DFT-r2SCAN gives Y₆BSe₃S₂ (C2/m) a mean ε2 over 800–2500 nm (interband only, no Drude term) of 6.0.
DFT-r2SCAN predicts that Zr₃Pt₅ (P4/mmm) has a mean ε2 over 800–2500 nm (interband only, no Drude term) of 23.
DFT-r2SCAN predicts that YScAl₂ (P4/mmm) has a mean ε2 over 800–2500 nm (interband only, no Drude term) of 21.
DFT-r2SCAN gives ordered HfGa₀.₅Al₀.₅ (P2₁/m) a mean ε2 over 800–2500 nm (interband only, no Drude term) of 19.
DFT-r2SCAN predicts that Y₃IrCu₂Al₃ (P6̄2m) has a mean ε2 over 800–2500 nm (interband only, no Drude term) of 32.
DFT-r2SCAN gives Pd₈Ga (I4/mmm) a mean ε2 over 800–2500 nm (interband only, no Drude term) of 42.
r2SCAN+rVV10 predicts that Ba2Ag3BiSb4 (P-4m2) has a mean ε2 over 800–2500 nm (interband only, no Drude term) of 12.
DFT-r2SCAN predicts that Pd₅AgAu₂ (Pbam) has a mean ε2 over 800–2500 nm (interband only, no Drude term) of 37.